Calculated properties

compound  symmetry  theory  remark  energy of mixing ΔE_mix (reference states: SnO2 and SiO2, both in space group P42/mnm) [meV/atom]
SnSiO4  I41md, tetragonal  rigid-ion Morse (force field)  doubtful: the cell and its end members may not have kept one structure  109